First-principles data

We ran WC on YScN2 (P4/mmm) and found that its volume of the conventional unit cell is 51.52 Å³, its number of atoms in the cell is 4 and its volume per atom is 12.88 Å³.

We ran PET-MAD-S 1.6 (machine-learned potential) on Cd$_2$S$_3$SeZn$_2$ (P3m1) and found that its cell volume is 185.5 Å³ and its number of formula units Z is 1.

When AlCu$_2$GaSe$_4$ (I-4) is calculated with PET-OMAD-S (machine-learned potential), the volume of the conventional unit cell is 342.2 Å³ and the number of formula units Z is 2.

We ran PET-OMat-S (machine-learned potential) on LaPtPdGa2 (P4/nmm) and found that its unit-cell volume (10 atoms) is 199.6 Å³.

When Pt$_2$Y (Fd-3m) is calculated with CHGNet 0.3.0 (machine-learned potential), the cell volume is 457.4 Å³ and the number of formula units Z is 8.

We ran MACE-MPA-0 (machine-learned potential) on FOTb (P4/nmm) and found that its volume of the conventional unit cell is 72.29 Å³ and its number of atoms in the cell is 6.

When ordered Sn$_{0.5}$Si$_{2.5}$N$_4$ (F-43m) is calculated with HSE06, the unit cell volume is 502.0 Å³ and the number of atoms in the cell is 56.

We ran optB88-vdW on ordered Hf$_{0.5}$Zr$_{0.5}$W$_2$ (F-43m) and found that its volume of the unit cell (24 atoms) is 441.4 Å³.

We ran PBEsol on AlAsIn$_4$P$_4$ (I-4m2) and found that its unit cell volume is 496.1 Å³ and its number of formula units Z is 2.

When Mn2RuAl3 (Pmma) is calculated with r2SCAN, the volume of the unit cell is 162.4 Å³ and the number of formula units Z is 2.

When rock-salt NTi is calculated with PBE, the conventional cell volume is 76.59 Å³ and the number of formula units Z is 4.

When GaIn$_2$Zr$_3$ (P4/mmm) is calculated with OFR2, the volume of the conventional unit cell (6 atoms) is 122.4 Å³.

When La6GaSn (P4/mmm) is calculated with r2SCAN, the unit cell volume is 249.8 Å³ and the number of atoms in the cell is 8.

When CuF$_4$ (Fdd2) is calculated with r2SCAN+rVV10, the unit cell volume (40 atoms) is 433.2 Å³.

When BSi$_2$Ti$_6$ (P-62m) is calculated with PET-OMat-S (machine-learned potential), the cell volume V (9 atoms) is 132.5 Å³ and the volume per atom is 14.72 Å³.

When HfMo$_2$O (Cmmm) is calculated with MACE-MPA-0 (machine-learned potential) (remark: doubtful: it relaxed to a cell whose proportions differ from the given one's by over 8%), the unit cell volume is 123.7 Å³, the number of atoms in the cell is 8 and the volume per atom is 15.46 Å³.

We ran TPSS on CsLiTe (P4/nmm) and found that its volume of the unit cell (Z = 2) is 216.9 Å³.

When Ga4NAs3 (Amm2) is calculated with r2SCAN, the unit-cell volume (Z = 2) is 313.8 Å³ and the volume per atom is 19.61 Å³.

When InLa$_7$ (Fm-3m) is calculated with SevenNet-0 (machine-learned potential), the volume of the unit cell is 1122 Å³ and the number of atoms in the cell is 32.

We ran r2SCAN+SOC on Sr2Mg2Au2SiGe3 (C2) and found that its volume of the conventional unit cell is 425.8 Å³, its number of formula units Z is 2 and its volume per atom is 21.29 Å³.

When Au$_2$Hf (I4/mmm) is calculated with PET-OMat (a learned potential that was trained on PBE), at its own relaxed structure and not DFT's, the volume of the unit cell (Z = 2) is 112.0 Å³ and the volume per atom is 18.67 Å³.

We ran LDA on La$_4$O$_{13}$Si$_4$ (P-1) and found that its unit cell volume (Z = 2) is 543.5 Å³.

When Ag$_4$AlAuCu$_3$ (Cm) is calculated with PBEsol, the conventional cell volume is 265.8 Å³ and the number of formula units Z is 2.

When AlB2-type B$_2$Y (P6/mmm) is calculated with HSE06+D3, the conventional cell volume is 34.89 Å³, the number of atoms in the cell is 3 and the volume per atom is 11.63 Å³.

We ran PBE on AgPS$_3$ (C2/m) and found that its unit-cell volume is 506.6 Å³ and its number of atoms in the cell is 20.

We ran r2SCAN+U on MgMnO$_6$Ti$_2$ (R3) and found that its unit cell volume (hexagonal axes, 30 atoms) is 317.1 Å³ and its volume per atom is 10.57 Å³.

When IrNbW$_2$ (P4$_2$/mmc) is calculated with SevenNet-l3i5 (machine-learned potential), the unit cell volume is 130.4 Å³ and the number of atoms in the cell is 8.

When BiS$_3$Sb (Cm) is calculated with PET-MAD-S 1.6+D3(BJ) (machine-learned potential), the volume of the unit cell (Z = 6) is 750.9 Å³.

We ran r2SCAN on HfScSi$_4$ (Amm2) and found that its unit cell volume (Z = 2) is 197.6 Å³.

We ran r2SCAN on MoPZr (P4/nmm) and found that its unit cell volume is 106.1 Å³ and its number of atoms in the cell is 6.

We ran PET-OMAD-S (machine-learned potential) on griceite (FLi) and found that its cell volume is 64.11 Å³, its number of formula units Z is 4 and its volume per atom is 8.014 Å³.

When GePtRuSi (P2$_1$) is calculated with PET-OMat-S (machine-learned potential), the cell volume is 115.1 Å³ and the number of formula units Z is 2.